First-principles data

According to r2SCAN, BiZrO4 (No. 13) has a high-frequency dielectric constant ε∞ (r2SCAN) of 6.88. At the r2SCAN level, BaIn2Te4 (Cccm) shows a high-frequency dielectric constant ε∞ (r2SCAN) of 7.18. According to r2SCAN, InSeS (No. 14) has a high-frequency dielectric constant ε∞ (r2SCAN) of 8.42. According to r2SCAN, Hg3GaF6 (No. 166) has a high-frequency dielectric constant ε∞ (r2SCAN) of 3.47. At the r2SCAN level, BaMg2Sb2O8 (No. 148) shows a high-frequency dielectric constant ε∞ (r2SCAN) of 3.34. According to r2SCAN, BaSrHfZrO6 (No. 216) has a high-frequency dielectric constant ε∞ (r2SCAN) of 4.27. According to r2SCAN, Rb2Sc4O7 (No. 162) has a high-frequency dielectric constant ε∞ (r2SCAN) of 3.70. According to r2SCAN, CuAu-ordered InAlAs2 (P-4m2) has a high-frequency dielectric constant ε∞ (r2SCAN) of 9.89. At the r2SCAN level, CsLiHgTe2 (No. 119) shows a high-frequency dielectric constant ε∞ (r2SCAN) of 6.64. According to r2SCAN, Ca3BN3 (No. 123) has a high-frequency dielectric constant ε∞ (r2SCAN) of 4.89. According to r2SCAN, Ba4BiAsO (No. 107) has a high-frequency dielectric constant ε∞ (r2SCAN) of 8.17. At the r2SCAN level, LuBi3O6 (No. 148) shows a high-frequency dielectric constant ε∞ (r2SCAN) of 5.21.